monoclinic Ni1 Pt1 Zr2 in P2$_{1}$/m by r²SCAN -> resistivity times mean free path along worst axis 24.0 ×10⁻¹⁶ Ω m²
monoclinic Ag1 Cr1 S4 Zr1 in P2 by HSE -> calculated least direct gap 1.84 eV
tetragonal Br5 Cl1 Cs2 Ge1 in I4mm by HSE -> calculated band gap 2.30 eV
orthorhombic La1 Si4 Y2 in Immm by r²SCAN -> shear modulus 64.5 GPa, Young's modulus 157 GPa, Poisson ratio 0.22, density 4.71 g/cm³, hydrostatic bulk modulus 92.4 GPa, universal anisotropy index 0.42
(110)-oriented tetragonal Mo1 Ta3 W4 surface in P4/mmm, 4.5 Å thick film by r²SCAN -> work function 4.68 eV
(100)-oriented B19 TiAu martensite surface, 18.4 Å thick film by HSE12s (remark: doubtful: the cells may be in different spin or electronic states, so their differences needn't come from the stated change) -> magnetic moment 0.80 μB per atom
RbKHg2As2 in P-3m1 by r2SCAN+rVV10 -> shear modulus 19.5 GPa, Young's modulus 48.6 GPa, Poisson ratio 0.24, density 6.20 g/cm³, hydrostatic bulk modulus 26.3 GPa, universal anisotropy index 1.1
LaNiO4 in P-1, -1% uniaxial strain along [001] by HISS -> magnetic moment 0.17 μB per atom